{"compound": "ordered Rb0.5Na3.5CoO3", "space_group": "C2/m, no. 12", "method": "r²SCAN", "energy above hull [meV/atom]": 0.0, "cohesive energy [eV/atom]": 3.56, "density [g/cm³]": 3.08}
{"compound": "Cu1.75Au0.25O", "space_group": "Pn-3m, no. 224", "system": "chemically disordered alloy", "method": "HSE", "calculated band gap [eV]": 1.85}
{"compound": "Ag1 Au1 Te1", "space_group": "C2/m, no. 12", "method": "r2SCAN+rVV10", "elastic constant (C46) [GPa]": -3.9}
{"compound": "La2MoO6", "space_group": "I-42m", "method": "HSE", "electronic permittivity": 3.65, "refractive index": 1.91, "birefringence": 0.003, "reflectance below the gap": 0.098, "electronic polarisability [Å³ per formula unit]": 16.7}
{"compound": "Au5 S4 Sc1", "space_group": "P-1, no. 2", "method": "PET-MAD-S 1.6 (machine-learned potential)", "remark": "without LO-TO splitting", "highest zone-center phonon [cm-1]": 362}
{"compound": "Br1 F6 K3 Mn1", "space_group": "P4/mbm, no. 127", "method": "r2SCAN+U", "electrons per atom (filled shells, F 2p)": 5.6, "band centre from the valence band top (filled shells, F 2p) [eV]": -2.92}
{"compound": "film of Fd-3m La2Zr2O7(110) on P-421m BaSe3(100)", "method": "r2SCAN+rVV10", "work of separation [J/m²]": 0.336, "shortest distance across [Å]": 2.54, "interface dipole [eV]": -0.944}
{"compound": "glassy Ta28.57O71.43", "system": "substitutional Sb impurity at the Ta site (Sb_Ta), mean of the individual site values", "method": "HSE", "remark": "this method failed its lab check; a learned potential made the glass", "effective correlation energy U (charge -1) [eV]": -1.28}
{"compound": "Ag1 La3 O6", "space_group": "P2/m, no. 10", "method": "GGA-PBEsol", "transverse speed of sound in a polycrystal [km/s]": 2.586, "elastic Debye temperature [K]": 349.6}
{"compound": "C2 Ta3", "space_group": "R-3m, no. 166", "method": "r²SCAN", "states at Fermi level with spin-orbit coupling [per eV per atom]": 0.24, "cohesive energy with spin-orbit coupling [eV/atom]": 8.26}
{"compound": "Ag1 Au1 Pt2", "space_group": "R3m, no. 160", "method": "r²SCAN", "formation energy [eV/atom]": -0.01}
{"compound": "film of P3121 GeO2(10-11) on P-421m BaSe3(001)", "method": "r2SCAN+rVV10", "shortest distance across [Å]": 2.30}